Computed values

r2SCAN+rVV10 run on C6H10GdN3O11P2 (space group C2/c, monoclinic) finished: volume per atom = 10.4 Å³/atom
HSE06 run on Cu3Pt(0001) surface (space group P6_3/mmc, hexagonal), 8.4 Å thin film finished: electron work function = 4.95 eV
HSE06 with spin–orbit coupling run on NH4NaPO3F·H2O (space group Pc, monoclinic), p-type conduction (remark: The holes are so heavy that they may hop rather than move in bands, which the calculation assumes) finished: S (300 K, doping 1e+18 cm⁻³) = 783 μV/K, S (300 K, doping 1e+19 cm⁻³) = 585 μV/K, S (300 K, doping 1e+20 cm⁻³) = 387 μV/K, S (300 K, doping 1e+21 cm⁻³) = 188 μV/K
r2SCAN run on Pd6Sr2P (space group C2/m, monoclinic) finished: stiffness coefficient c46 = -8.0 GPa
r2SCAN+rVV10 with HSE06 band edges run on Au(110) on a KErS2(10-14) substrate (remark: this method failed a lab check: a barrier's change between two metals on one substrate; 4f levels left out) finished: electron injection barrier = 1.11 eV, hole injection barrier = 2.09 eV
r2SCAN+rVV10 run on film of Cs(100) on BaZrO3(100) finished: shortest distance across the interface = 3.23 angstrom, interface dipole Δ = 0.21 eV
r2SCAN run on WRuPd (space group Cmcm) finished: B0 = 280 GPa
r2SCAN run on TiHfCSe (space group P6_3mc, hexagonal) finished: ρλ figure of merit along the worst transport axis = 46.4 ×10⁻¹⁶ Ω m²
r2SCAN+rVV10 run on V(110)/monolayer SnS2 junction (remark: the sheet didn't stay whole) finished: work of adhesion W_adh for rigid separation = 8.548 J m-2, vertical separation dz at the interface = 1.681 angstrom, work function Φ of the contact = 4.999 eV, ΔE_vac on adding the sheet = 1.135 eV
r2SCAN+U run on V2TiCr2O10 (space group P-1, triclinic) finished: calculated band gap = 2.10 eV
r2SCAN+rVV10 run on amorphous Sb30Te70 (remark: a learned potential made the glass) finished: mass density = 5.888 g/cm3, Young's modulus = 20.874 GPa, CN_avg = 2.613, mean bond length ⟨d⟩ = 2.904 angstrom, E_form = 0.023 eV atom⁻¹
AM05 run on Yb2NiPdSb2 (space group P-4m2) (remark: 4f moments left out) finished: mean density of states in a window of roughly ±0.2 eV centred on EF = 0.836 states/eV per atom, highest spin moment of any atom = 0.000 μ_B
r2SCAN run on Hg3AsS4Br (space group P6_3mc, hexagonal) finished: powder SHG coefficient = 4.68 pm/V, maximum second-order NLO coefficient d for co-polarized fundamental and SH waves = 5.64 pm/V, nonlinear optical Miller delta δM = 0.027 pm/V
r2SCAN run on MnRh5S (space group P4/mmm) finished: N(EF) = 0.77 per eV per atom
r2SCAN run on InZnTiMg (space group Pmmm, orthorhombic) finished: L* = 77, a* (CIELAB colour) = -1, b* = 7, metric chroma C*ab = 7
r2SCAN+rVV10 run on double perovskite HoNaCs2Cl6 (remark: 4f levels left out) finished: convex hull distance ΔE_hull = 0.0 meV atom⁻¹, ρ = 3.71 g/cm3
r2SCAN run on ZnCu3Hf (space group P2_1/m, monoclinic) finished: formation enthalpy = -0.14 eV atom⁻¹
r2SCAN run on CuPSe(011) surface (space group Pnma, orthorhombic), CuP-terminated, with Se beneath finished: outward relaxation of surface P atoms relative to the slab center = -0.05 angstrom, outward relaxation of surface Cu atoms relative to the slab center = -0.58 angstrom
r2SCAN run on BiK2F8 (space group C2/m, monoclinic) finished: volume per atom = 18.3 Å³/atom
r2SCAN+U run on InTaVO6 (space group C2/c) finished: hole effective density of states (Nv) at 300 K = 1.2e+21 cm^-3, spacing between the uppermost valence band and the next one of like spin = 0.00 eV, energy separation between the spin-up and spin-down valence-band maxima = 1.31 eV
MS-PBEl run on PtZrSi2 (space group Cmcm, orthorhombic) finished: mean density of states in a window of roughly ±0.4 eV centred on EF = 0.237 states/eV per atom
r2SCAN run on Ag5BiS4 (space group Pmmn) finished: mean Bader effective charge QB of Ag = 0.38 e, mean Bader effective charge QB of Bi = 1.22 e, mean Bader effective charge QB of S = -0.78 e
B1WC run on SnAuAgO2 (space group C2/c, monoclinic) finished: calculated minimum direct energy gap = 1.791 eV
r2SCAN run on vanadium diboride (space group P-3m1, trigonal), substitutional Te impurity at the B site, 1-in-36 replacement finished: substitution energy = 12.03 eV
r2SCAN run on BaAs3 (space group P21/c), on the lattice of BaP3 finished: ⟨dNN⟩ = 2.584 angstrom, first-shell ⟨d⟩ at the As site = 2.396 angstrom
PBEsol+DMFT at 600 K with a fixed double counting run on Co2Fe2Ge (space group R-3m, rhombohedral) finished: magnetic-ion PDOS normalized to the total DOS at the poorer DMFT gap edge (0 when the gap is absent or determined by a wide band) = 0.00 %
PBEsol run on Cs4H4TeSSe2 (space group Cm) finished: elastic-constant Debye temperature TD = 104.2 K
r2SCAN run on ZnAu2Ni (space group Fm-3m, cubic) finished: volume per atom = 14.6 Å³/atom
r2SCAN run on CoLaSi3 (space group I4mm, tetragonal) finished: volume per atom = 16.7 Å³/atom
r2SCAN shifted to the HSE06 gap run on Sr4CdF10 (space group I4/m) finished: refractive index extrapolated to infinite wavelength = 1.48, optical dielectric constant = 2.20, refractive index at 589 nm = 1.49, long-wavelength refractive-index anisotropy = 0.000, double refraction for 589 nm light = 0.000, Abbe value = 95
r2SCAN+U+rVV10 run on Rb2LiNiCl6 (space group P-3m1) finished: Vzz(Rb) = 2.40 ×10²¹ V/m², quadrupole asymmetry parameter for rubidium = 0.00, absolute value of the nuclear quadrupole coupling constant of rubidium = 7.74 MHz, position of the highest-frequency peak in the rubidium NQR spectrum = 3.87 MHz, Vzz(Li) = 0.04 ×10²¹ V/m², Vzz(Ni) = 0.05 ×10²¹ V/m²
r2SCAN+rVV10 run on Sc3AsTe3 (space group P2_1/m, monoclinic) finished: formation enthalpy = -1.44 eV atom⁻¹